Calculated properties

hybrid DFT (HSE06) predicts that manganese(III) oxide (Mn2O3) (space group Pbca) (remark: in its own antiferromagnetic order) has a magnetic moment of 0.00 μB per formula unit.

DFT (r2SCAN) predicts that Bi7SbO12 (space group P1) has a magnetic moment of 0.00 μB per formula unit.

DFT (r2SCAN) predicts that NaSr8N4I5 (space group P-3m1) has a magnetic moment of 0.00 μB per formula unit.

DFT (r2SCAN) gives AuAlGeSe4 (space group I-4) a magnetic moment of 0.00 μB per formula unit.

DFT (r2SCAN) gives ZrMnGa5 (space group P4/mmm) a magnetic moment of 0.00 μB per formula unit.

MS1 predicts that FrMnBr3 (space group P6_3/mmc) (remark: not the ground state) has a magnetic moment of 5.0 μB per formula unit.

r²SCAN+rVV10 gives TlCuO2 (space group Cmcm) a magnetic moment of 0.00 μB per formula unit.

r²SCANh predicts that RbPrTe4 (space group P4/nbm) (remark: 4f moments left out) has a magnetic moment of 0.00 μB per formula unit.

hybrid DFT (HSE06) gives SrCaSn (space group Pnma) a magnetic moment of 0.00 μB per formula unit.

DFT (PBE) gives CdMn2SnO6 (space group R3) a magnetic moment of 8.0 μB per formula unit.

hybrid DFT (HSE06) gives Zr2CoRh (space group P4/mmm) (remark: another spin order may be lower) a magnetic moment of 1.59 μB per formula unit.

hybrid DFT (HSE06) predicts that MnSnS4 (space group P2/m) (remark: other calculations of this phase find no net moment) has a magnetic moment of 2.98 μB per formula unit.

RPBE gives Ca2HfMnBi4 (space group P-4m2) (remark: another spin order may be lower) a magnetic moment of 3.00 μB per formula unit.

DFT (PBEsol) predicts that Co3Au3Sn2 (space group Amm2) (remark: another spin order may be lower) has a magnetic moment of 4.12 μB per formula unit.

DFT (r2SCAN) gives Sr2Sb3 (space group I4/mmm) a magnetic moment of 0.00 μB per formula unit.

LDA (VWN) predicts that CoNiH2 (space group P4/mmm) (remark: other calculations of this phase find no net moment) has a magnetic moment of 1.13 μB per formula unit.

r²SCAN+rVV10 gives Ag5Te3 (space group I4/mcm) a magnetic moment of 0.00 μB per formula unit.

DFT (r2SCAN) predicts that LiYCrO4 (space group P2_1/c) (remark: another spin order may be lower) has a magnetic moment of 2.00 μB per formula unit.

DFT (r2SCAN) gives ZnHfN2 (space group R-3m) a magnetic moment of 0.00 μB per formula unit.

hybrid DFT (HSE06) gives NaMgCdAlTe4 (space group I-4) a magnetic moment of 0.00 μB per formula unit.

DFT (r2SCAN) gives NaB4N4H (space group P2_1/c) a magnetic moment of 0.00 μB per formula unit.

r²SCAN+rVV10 predicts that Rb3MnS3 (space group P2_1/c) has a magnetic moment of 0.00 μB per formula unit.

DFT (r2SCAN) gives Sc8ZnGa2 (space group C2/m) a magnetic moment of 0.00 μB per formula unit.

DFT (r2SCAN) predicts that Mg3Si4(BF4)6F16 (space group C2) has a magnetic moment of 0.00 μB per formula unit.